Simulation summary

crystal, symmetry, functional, highest Cr on-site moment magnitude within atom-centered spheres [μ_B]
orthorhombic CsGaCrF6, Imma, HSE06, 3.15